With OFR2, we obtain for TaSi (space group Pnma) a unit cell volume of 120.5 Å³ and a number of atoms in the cell of 8. With rVV10, we obtain for HfRuIBr5 (space group Cm) a unit cell volume of 480.8 Å³, a number of formula units Z of 2 and a volume per atom of 30.05 Å³. Calculations on Al₂PSb (space group R3m) with LAK yield a unit cell volume (hexagonal axes, 12 atoms) of 305.4 Å³. With r2SCAN, we obtain for TlLaSe₄ (space group P4/n) a unit cell volume of 348.1 Å³, a number of formula units Z of 2 and a volume per atom of 29.01 Å³. Calculations on HfTi₅C₄ (space group P3m1) with PBEsol yield a unit cell volume of 124.8 Å³, a number of formula units Z of 1 and a volume per atom of 12.48 Å³. Calculations on LaB₄ (space group P4/mbm) with HSE06+D3 yield a unit cell volume (20 atoms) of 215.0 Å³ and a volume per atom of 10.75 Å³. With HSE06, we obtain for ZnAl₂GeN₄ (space group I4̄) a unit cell volume of 173.3 Å³ and a number of atoms in the cell of 16. Calculations on InSbSe₃ (space group R3m) with rVV10 yield a unit cell volume (hexagonal axes) of 410.4 Å³ and a number of formula units Z of 3. Calculations on Ni₄RhTe₄ (space group Fm3̄m) with PBEsol yield a unit cell volume of 1435 Å³ and a number of formula units Z of 8. With PBEsol, we obtain for SrCaHf2Sb4 (space group P2/m) a unit cell volume (8 atoms) of 223.4 Å³. Calculations on Y₃AgCu₂ (space group P4/mmm) with MACE-MPA-0 (machine-learned potential) yield a unit cell volume of 134.1 Å³ and a number of formula units Z of 1. Calculations on Mo5B6 (space group Cmmm) with r2SCAN yield a unit cell volume (22 atoms) of 216.7 Å³ and a volume per atom of 9.850 Å³. Calculations on WSTe (space group P6₃mc) with LDA yield a unit cell volume of 120.1 Å³, a number of formula units Z of 2 and a volume per atom of 20.02 Å³. Calculations on Sr₂Cu₃O₅ (space group Cmmm) with SevenNet-0 (machine-learned potential) yield a unit cell volume (20 atoms) of 271.2 Å³ and a volume per atom of 13.56 Å³. Calculations on Fe3Al (space group Fm-3m) with AM05 yield a unit cell volume of 182.2 Å³ and a number of formula units Z of 4. With r2SCAN, we obtain for NaAgH₂S₂ (space group P3m1) a unit cell volume of 114.3 Å³ and a number of atoms in the cell of 6.